Computed values

r²SCAN run on perovskite ScVO3 finished: ρ = 4.66 g/cm³, energy above the convex hull of competing phases = 40 meV per atom, E_coh = 6.65 eV/atom
HSE06 run on Ta3Sb(PO4)6 [R3, #146] finished: computed band gap = 3.6 eV
r²SCAN run on SrCaAgInAs2H2 [Pmna, #53] finished: ρ = 5.35 g/cm³, energy above the convex hull of competing phases = 59 meV per atom, E_coh = 3.11 eV/atom
TM run on YFe2S3 [P-3m1, #164] (remark: not the ground state) finished: volume per atom = 18 Å3/atom
r²SCAN run on Ba2NiPo3O12 [R-3m, #166] finished: O 2p PDOS per atom integrated over occupied states = 4.9, mean energy of the filled oxygen 2p states measured from the Fermi level = -3.42 eV
HSE06 run on ordered Cs0.5Rb0.5Se [P-62m, #189] finished: computed smallest direct band-gap energy E_g,dir = 2.11 eV, computed fundamental gap including spin–orbit effects = 1.91 eV
mBEEF run on SrMgRh4 [F-43m, #216], neutral rhodium-site vacancy, supercell size: 24 atoms finished: DOS near E_F (about ±0.4 eV) = 0.891 states/eV per atom
r²SCAN run on Ca2Pd3Si [R-3m], +2% biaxial strain in the (11-20) plane finished: ε_⊥ (normal to the (11-20) plane) = -1.371 %